First-principles data

MoMgRbCl₆ [P312, trigonal] by HSE06 → sizes of the largest moments within atomic spheres (Mo) 2.12 μB
WScSi [Pnma, orthorhombic] by r²SCAN → unscreened plasma energy of free electrons 3.14 eV, least unscreened plasma energy over polarisations 2.50 eV, lowest plasmon 18.71 eV, sunlight absorbed by an opaque piece 49 %, daylight through a 10 nm film 23 %, width of hyperbolic range 0.00 eV
ZrSeS2 [P21/m] by r2SCAN+rVV10 → rms displacement at 298 K (Zr, a) 0.085 Å, rms displacement at 298 K (Zr, b) 0.068 Å, rms displacement at 298 K (Zr, c) 0.089 Å, rms displacement at 298 K (Se, a) 0.080 Å, rms displacement at 298 K (Se, b) 0.083 Å, rms displacement at 298 K (Se, c) 0.086 Å
Zr₃HfSb₂As₂ [P3m1, trigonal] by r²SCAN → elastic constant (C11) 167 GPa, elastic constant (C12) 77.3 GPa, elastic constant (C13) 90.6 GPa, elastic constant (C33) 188 GPa, elastic constant (C44) 108 GPa, elastic constant (C14) -0.6 GPa